Simulation summary

mercury gallium chloride HgGaCl₄ (P-1, triclinic) by r²SCAN+D3(BJ) → cell volume (Z = 2) 324.4 Å³
tin tungsten oxide SnWO₅ (Amm2, orthorhombic) by PBE → cell volume (14 atoms) 201.5 Å³